Calculated properties

r2SCAN+rVV10 run on trigonal MoSbS₄ in P3 finished: magnetic moment = 0.00 μB/formula unit
r2SCAN run on monoclinic Rh₂CrTe₄ in C2/m (remark: other calculations of this phase find no net moment) finished: magnetic moment per formula unit = 4.07 μB
r2SCAN run on rhombohedral Ga₂PO₄F₃ in R3 finished: total spin moment = 0.00 μB per formula unit
r2SCAN run on tetragonal MnCr₂Ag₂O₇ in P4̄2₁m (remark: another spin order may be lower) finished: net moment = 7.00 μB/formula unit
WC run on tetragonal IrAsO₄ in I4₁md finished: total magnetic moment = 0.00 μB per formula unit
BLYP+U run on orthorhombic manganous oxide in Pmc2₁ finished: magnetic moment = 0.00 μB per formula unit
r2SCAN run on monoclinic Bi₄Cs₂Se₇ in P2₁/m finished: net moment = 0.00 μB/formula unit
r2SCAN run on K2Na4PI3 in P-3m1 finished: magnetic moment per formula unit = 0.00 μB
r2SCAN+U run on CaMnF4 in I4/mcm finished: magnetic moment = 0.00 μB per formula unit
r2SCAN run on orthorhombic MgYLaTeSe₃ in Pnma finished: total magnetic moment = 0.00 μB/formula unit
HSE06+D3 run on tetragonal WBaS₄ in I4₁/a finished: magnetic moment = 0.00 μB/formula unit
PBE0 run on monoclinic Mg₁₆Sr₇KO₂₄ in Cm (remark: the magnetic order is undecided) finished: net magnetic moment = 1.00 μB per formula unit
HSE06 run on cubic Ga₃ScP₄ in P4̄3m finished: total magnetic moment per formula unit = 0.00 μB
PBE run on trigonal Mg₂EuAs₂ in P3̄m1 finished: total magnetic moment = 7.0 μB per formula unit
r2SCAN+rVV10 run on Ti6SnTe in Pm-3 finished: magnetic moment = 5.03 μB/formula unit
BLYP run on cubic perovskite thallium manganese trichloride (remark: in its own antiferromagnetic order) finished: net magnetisation per formula unit = 0.00 μ_B